Formula & Symmetry & System & Functional & Result \\
\hline
magnesium oxide (MgO) & P6_3/mmc & at T = 300 K & r2SCAN meta-GGA & cutoff frequency for 50% of the phonon heat transport 236 cm-1; cutoff frequency for 90% of the phonon heat transport 382 cm-1 \\
InAsP (P content 43.75%)/InGaAs (In content 93.75%) heterojunction, strained to GaAs0.0625Sb0.9375 (001) & - & - & HSE06+SOC & ΔE_c (In0.9375Ga0.0625As relative to InAs0.5625P0.4375) -0.206 eV; ΔE_v (InAs0.5625P0.4375 relative to In0.9375Ga0.0625As) -0.123 eV; calculated bandgap of InAs0.5625P0.4375 0.616 eV; calculated bandgap of In0.9375Ga0.0625As 0.286 eV \\
Al4 Pd5 Ta1 & P4/mmm & - & r2SCAN meta-GGA & B_0 183 GPa \\
η-AuSn4 & Ccce & -0.8% [001] uniaxial strain & HSE06 hybrid DFT & calculated electronic band gap 0.00 eV \\